| formula | method | remark | avg. Fermi velocity vF [10⁵ m/s] |
|---|---|---|---|
| AuCu3-type ScGa₃ | WC | doubtful | 6.222 |